Calculated properties

Ni$_3$PtSiGe$_3$ (space group Pm) / DFT-LDA / cell volume: 106.9 Å³ / number of atoms in the cell: 8 / volume per atom: 13.36 Å³
RbTl2MnI6 (space group P1) / r2SCAN+U+rVV10 / cell volume (10 atoms): 414.8 Å³
intermetallic In$_2$CuSn (space group P3m1) / GGA-PBE / cell volume (Z = 1): 94.36 Å³ / volume per atom: 23.59 Å³
nickel vanadium antimonide (Ni$_3$V$_2$Sb$_4$) (space group P6$_3$/mmc) / GGA-PBE / cell volume: 319.1 Å³ / number of formula units Z: 2 / volume per atom: 17.73 Å³
cerium arsenide (CeAs$_5$) (space group P2$_1$/m) / PET-OMat-S (machine-learned potential) / cell volume (12 atoms): 278.4 Å³ / volume per atom: 23.20 Å³
Ho$_4$N$_2$S$_3$ (space group C2/m) / r²SCAN / cell volume (18 atoms): 373.5 Å³ / volume per atom: 20.75 Å³
SnHg$_2$Cu$_4$GeSe$_8$ (space group Amm2) / MACE-MPA-0 (machine-learned potential) / cell volume: 794.2 Å³ / number of formula units Z: 2
K3YF6 (space group P21/c) / r2SCAN+D4 / cell volume (Z = 2): 366.8 Å³